DFT results

LaMgNi2As2 (P-3m1) by r²SCAN → enthalpy of formation -0.85 eV per atom
UCo2Ge2 (I4/mmm) by r²SCAN → distance between the nearest cobalt and germanium atoms 2.34 Å, distance between the nearest uranium and cobalt atoms 3.13 Å
CaCoTeO5 (C2/c) by r2SCAN+U and HSE06 → frequency of the strongest IR mode 266 cm⁻¹, highest infrared intensity among the vibrational modes 909 km/mol, summed IR intensity ΣI_IR 5359 km/mol, wavenumber of the highest-lying longitudinal polar phonon 796 cm⁻¹
Ti2VO5 (C2/c), (100) surface plane, top layer half a plane of VO, then O, from the bulk band edges by r2SCAN+U → valence band maximum below the vacuum level 4.22 eV